DFT results

r2SCAN+rVV10 gives glassy Si$_{25}$Zr$_{7.2}$La$_{5.7}$O$_{40.4}$N$_{21.7}$ (remark: a learned potential made the glass) a c$_v$ (harmonic, 500 K) of 0.660 J/g·K and a c$_v$ (harmonic, 600 K) of 0.697 J/g·K.
r2SCAN with HSE06 band edges predicts that Al on Mg's site in MgTa2O6 (space group Pbcn) (in the growth that favours it most) (remark: further charges may be stable) has an E$_{form}$ (E$_F$ at midgap) of -1.21 eV.
DFT-r2SCAN gives the (10-10) surface of Sc2InSe (space group P63/mmc) (ending in In (out of Sc2In) over 2 Sc (out of Sc2In) and 2 Se) a surface formation energy of 0.7 J/m2.
DFT-r2SCAN predicts that Ba2 Cd1 O6 Te1 (space group R-3) ((0001)-plane biaxial strain: +2.4%) has an ε$_s$ of 18.
DFT-r2SCAN predicts that a (101) slab of Ir-Au-Sn compound IrAuSn$_4$ (film thickness ~11 Å, {111}-oriented with respect to the parent cubic axes, In in place of the outermost Sn) has a workfunction of 4.3 eV.
r2SCAN+U+rVV10 gives Ge2VF8 (space group P-1) a bulk modulus of 16 GPa.
DFT-r2SCAN gives the (10-11) surface of Pd2NiSn4 (space group R-3m) (7.2 Å film) a workfunction of 4.4 eV.
r2SCAN+rVV10 predicts that C$_8$H$_6$N$_2$O$_4$ (space group C222$_1$) has a bulk modulus of 17 GPa.
r2SCAN with HSE06 band edges predicts that V$_\text{O}$ in hexagonal yttrium oxysulfide (at the chemical potential limit most favorable to the defect) has a defect formation energy ΔH$_D$,q (q = +2, E$_F$ = E$_V$) of -4.76 eV, a defect formation energy ΔH$_D$,q (q = +1, E$_F$ = E$_V$) of -2.72 eV, a defect formation energy ΔH$_D$,q (q = 0, E$_F$ = E$_V$) of 0.16 eV, a defect formation energy ΔH$_D$,q (q = -1, E$_F$ = E$_V$) of 4.11 eV, a defect formation energy ΔH$_D$,q (q = -2, E$_F$ = E$_V$) of 8.24 eV and a defect formation energy ΔH$_D$,q (q = -3, E$_F$ = E$_V$) of 12.77 eV.
r2SCAN+rVV10 shifted to the HSE06 gap predicts that C$_{28}$H$_{24}$Cu$_2$N$_6$O$_{12}$ (space group P-1) has a refractive index at 589 nm for light polarized at 18° to a of 1.54, a n(589 nm) at 18° from c of 1.94 and a RI at 589 nm (vibration direction 47° from b) of 2.07.
DFT-HSE06 predicts that BaHfWN$_4$ (barium hafnium tungsten nitride) (space group P2$_1$/m) has a theoretical smallest direct gap of 3.05 eV, a theoretical electronic band gap E$_g$ with SOC included of 3.04 eV and a theoretical SOC-corrected minimum direct gap of 3.05 eV.
DFT-r2SCAN predicts that GaAlO$_2$ (gallium aluminum oxide) (space group R-3m) (temp. 300 K) (remark: These force constants put the top of the spectrum at 736 cm⁻¹, where frozen waves give 822, so the fit is doubtful) has an upper cut-off frequency enclosing 50% of the integrated spectral thermal conductivity κ(ω) of 187 cm-1 and an upper cut-off frequency enclosing 90% of the integrated spectral thermal conductivity κ(ω) of 418 cm-1.
DFT-r2SCAN gives the Y-Pt-In compound YPt$_4$In$_4$ (space group P6$_3$/mmc) a nearest-neighbour bond length d(Pt–In) of 2.73 Å and a nearest-neighbour bond length d(Y–Pt) of 2.99 Å.
SevenNet-0 (machine-learned potential) gives TiV3In2B2 (space group P3m1) a single-crystal elastic constant C44 of 46.62 GPa, a Poisson's ratio (Voigt–Reuss–Hill average) of 0.328, a longitudinal wave velocity of the polycrystalline aggregate of 5.247 km/s, an isotropic aggregate V$_S$ of 2.654 km/s and a Debye temperature derived from elastic moduli of 362.4 K.
DFT-r2SCAN predicts that TlHF3 (space group C2/c) has a nearest-neighbour bond length d(H–F) of 1.05 Å and a nearest-neighbour bond length d(Tl–F) of 2.17 Å.
DFT-HSE06 predicts that the (11-20) surface of Ag2PdSn (space group P-6m2) (6.0 Å film) has a theoretical band gap E$_g$ of 0.0 eV.
HSE06 with spin-orbit coupling predicts that Al6 P6 Pb1 S24 Te2 (space group P1) has a HSE06 band gap including spin-orbit coupling of 1.03 eV, a HSE06 spin-splitting energy ΔE at the VBM of 19 meV, a coefficient of the k-linear term in the valence-band-edge spin splitting calculated with HSE06 of 0.44 eV Å, a Rashba contribution to the spin texture at the valence band edge (HSE06) of 6 %, a HSE06 share of the spin texture along one axis near the VBM of 89 % and an overall single-axis fraction of the VBM spin texture (HSE06) of 89 %.
r2SCAN+rVV10 predicts that PbCl3F4 (space group P-1) has a lead electric field gradient (V$_{zz}$) of -28.2 ×10²¹ V/m² and an asymmetry parameter η of the Pb EFG tensor of 0.25.
DFT-r2SCAN gives the Ti-Ru-Ir-Ga compound TiRuIrGa (space group F-43m) a band gap E$_g$ neglecting spin-orbit coupling (r2SCAN) of 0.06 eV.
r2SCAN with HSE06 band edges predicts that Ru on Ti's site in Pb2ZrTiO6 (space group R3m) (in the growth that favours it most) has a defect formation energy ΔH$_D$,q (q = +4, E$_F$ = E$_V$) of -2.54 eV, a defect formation energy ΔH$_D$,q (q = +3, E$_F$ = E$_V$) of -2.22 eV, a defect formation energy ΔH$_D$,q (q = +2, E$_F$ = E$_V$) of -1.80 eV, a defect formation energy ΔH$_D$,q (q = +1, E$_F$ = E$_V$) of -1.36 eV, a defect formation energy ΔH$_D$,q (q = 0, E$_F$ = E$_V$) of 0.49 eV and a defect formation energy ΔH$_D$,q (q = -1, E$_F$ = E$_V$) of 2.78 eV.
DFT-HSE06 gives CdZnTe2 (space group I-42d) a theoretical smallest direct gap of 1.85 eV and a theoretical electronic band gap E$_g$ with SOC included of 1.55 eV.
r2SCAN+rVV10 with HSE06 band edges predicts that C$_\text{P}$ in BaCaZnP$_2$ (barium calcium zinc phosphide) (space group Cmc2$_1$) (lattice site 4a (0 0.16 0.55), growth environment most favourable for its incorporation) has a defect formation energy ΔH$_D$,q (q = +1, E$_F$ = E$_V$) of 2.95 eV, a defect formation energy ΔH$_D$,q (q = 0, E$_F$ = E$_V$) of 2.75 eV and a defect formation energy ΔH$_D$,q (q = -1, E$_F$ = E$_V$) of 3.26 eV.
r2SCAN0 gives TlCr5Se8 (space group C2/m) a spin moment of chromium of 3.06 μB.
r2SCAN + SOC predicts that Br1 Ca1 Se1 (space group C2/m) has a spin-orbit-induced spin splitting in the valence band of 0.00 meV, a VB spin-splitting coefficient α of 0.00 eV Å, a spin-orbit-induced spin splitting in the conduction band of 0.00 meV and a linear spin-splitting coefficient of the conduction band of 0.00 eV Å.